DFT results

r2SCAN run on BiRu2Y6 (Immm, No. 71) finished: Y 4d partial density of states at the Fermi level per eV per Y atom = 0.72, Ru 4d partial density of states at the Fermi level per eV per Ru atom = 0.36, Bi 6s partial density of states at the Fermi level per eV per Bi atom = 0.012, Bi 6p partial density of states at the Fermi level per eV per Bi atom = 0.087
r2SCAN run on Pd6RuNb2 (C2/m, No. 12) finished: Nb 4d partial density of states at the Fermi level per eV per Nb atom = 0.99, Ru 4d partial density of states at the Fermi level per eV per Ru atom = 1.18, Pd 4d partial density of states at the Fermi level per eV per Pd atom = 0.39
r2SCAN run on InRhHf (Cmcm, No. 63) finished: Hf 5d partial density of states at the Fermi level per eV per Hf atom = 0.44, Rh 4d partial density of states at the Fermi level per eV per Rh atom = 0.20, In 5s partial density of states at the Fermi level per eV per In atom = 0.011, In 5p partial density of states at the Fermi level per eV per In atom = 0.17
r2SCAN+rVV10 run on Ba11P10 (I4/mmm, No. 139) finished: Ba 5d partial density of states at the Fermi level per eV per Ba atom = 0.17, P 3p partial density of states at the Fermi level per eV per P atom = 0.43